crystal, space group, functional, remark, result
CdLi2GeS4, Pmn21, MS2, -, unit cell volume 337.1 Å³; number of formula units Z 2
Pb7CdBa2, P-4m2, mBEEF, -, conventional cell volume 356.0 Å³; number of atoms in the cell 10
Sc2NiN2, I4/mmm, DFT (r2SCAN), -, conventional cell volume 117.1 Å³; number of formula units Z 2; volume per atom 11.71 Å³
NiV, Pmma, DFT (r2SCAN), -, cell volume (4 atoms) 46.89 Å³
InLuSe2, Cm, DFT-PBEsol, doubtful: it relaxed to a cell whose proportions differ from the given one's by over 8%, volume of the unit cell (Z = 2) 209.6 Å³
Bi2O2Se, I4/mmm, r2SCAN+rVV10, -, unit cell volume (10 atoms) 183.4 Å³
Zn2BePbSe4, P3m1, DFT (r2SCAN), -, conventional cell volume 195.2 Å³; number of formula units Z 1
Sc4SiSb2, I4/mcm, DFT-PBE, -, unit-cell volume (Z = 4) 641.8 Å³
NiFe, I41/amd, DFT (r2SCAN), -, unit cell volume 89.92 Å³; number of formula units Z 4
HgB4O6F2, P-1, DFT (r2SCAN), -, conventional cell volume (Z = 2) 298.2 Å³
Ta2WN3, R32, revPBE, -, volume of the conventional unit cell (hexagonal axes) 195.2 Å³; number of formula units Z 3
TiBi8F6, P4/nmm, DFT (r2SCAN), -, cell volume V (Z = 2) 796.8 Å³; volume per atom 26.56 Å³
CuSnPF, P4/mmm, WC, -, unit-cell volume 67.61 Å³; number of formula units Z 1
ZrPo, P63/mmc, DFT (r2SCAN), -, volume of the unit cell (Z = 2) 106.0 Å³
Cr2NaF6, Cccm, r2SCAN+U, -, volume of the unit cell (Z = 4) 520.6 Å³
GaTi3, Pm-3n, HISS, -, unit cell volume 129.6 Å³; number of formula units Z 2